Calculations on interstitial He (Heᵢ) diffusion in α-quartz germania (q=0) with RPA+ on HSE06's orbitals (remark: this method missed its lab check) yield a migration barrier (along [0 0 1]) of 0.16 eV. With r²SCAN+U, we obtain for iron oxyfluoride (P2₁/c) a field gradient Vzz (F) of -8.12 ×10²¹ V/m² and a field gradient's asymmetry (F) of 0.30. Calculations on an intermetallic Ti₆Ir₇Al₁₆(1 1 0) slab (Fm3̄m) (terminated by TiAl₂ (out of Ti₂Al₂) over 2 Al) with r²SCAN yield a work function of 4.56 eV. Calculations on BaCuCdF7 (P21/c) with r²SCAN+U yield a largest atomic moment of 1.21 μB, a magnetisation of 0.00 T and a lead of parallel spins over the best other order of -1 meV per magnetic atom. Calculations on Ti3Ir2Pt (P4/mmm) with r²SCAN yield a shear modulus of 93.4 GPa, a Young's modulus of 246 GPa, a Poisson ratio of 0.32, a density of 13.3 g/cm³, a hydrostatic bulk modulus of 226 GPa and a universal anisotropy index of 0.31. Calculations on the francium potassium mercury fluoride Fr₃KHg₂F₉ (P3̄m1) with r²SCAN yield a net moment of 0.07 μB/atom. Calculations on Sr₂Cu₄SbAs₃ (P4̄m2) with r²SCAN yield an interband ε2 (3 eV) of 15 and an interband ε2 (5 eV) of 7.8. With r²SCAN+rVV10 with HSE06 band edges, we obtain for a film of Co₂MnSi(110) on Sb₂Se₃(100) (remark: this method failed a lab check: a barrier's change between two metals on one substrate) an electron barrier of 0.36 eV and a hole barrier of 0.98 eV. Calculations on Ir-193 Mossbauer data on intermetallic Nb₆Rh₅Ir (Immm) with r²SCAN yield an isomer shift against Ir metal (Ir) of 1.42 mm/s. Calculations on SrCo3O4 (Cmmm) with r²SCAN yield a density of 5.216 g/cm³, a mean distance to the nearest neighbour of 1.977 Å, a lattice constant a of 5.437 Å, a lattice constant b of 10.80 Å, a lattice constant c of 3.563 Å and a mean distance from the Co site to its 4 nearest neighbours of 1.897 Å. With r²SCAN, we obtain for the barium magnesium zinc fluoride BaMgZn₂F₈ (P1̄) a hole mass (at 10° from [110]) of 1.8 m_e, a hole mass (at 12° from [1−1−1]) of 4.9 m_e and a hole mass (at 6° from [1−11]) of 48 m_e. Calculations on Zr3Ni6Ga2 (Im-3m) with r²SCAN yield an absorption of a small sphere in water (400 to 700 nm) of 15 μm²/μm³ and an absorption of a small sphere in water (700 to 1350 nm) of 4.1 μm²/μm³. With r²SCAN, we obtain for amorphous Ta50Cu50 (remark: a learned potential made the glass; some cells are partly ordered; not converged) a thermopower at 300 K of 1.0 μV/K. Calculations on Cd₅OS₄ (I4̄m2) with PBEsol yield a volume of 22.6 Å³/atom. Calculations on WMo3Se4S4 (P3m1) (at 300 K) with r²SCAN+rVV10 yield a lattice thermal conductivity within one 100 nm grain (a) of 30 W/(m K), a lattice thermal conductivity within one 100 nm grain (b) of 30 W/(m K) and a lattice thermal conductivity within one 100 nm grain (c) of 0.30 W/(m K). With r²SCAN, we obtain for an intermetallic TiPd₄Al₃(112̄0) slab (R3̄m) (film thickness 10.9 Å) a mean distance to the nearest neighbour of 2.597 Å, a distance between the film's outermost nuclei of 8.890 Å and a shortest distance between two atoms of 2.541 Å.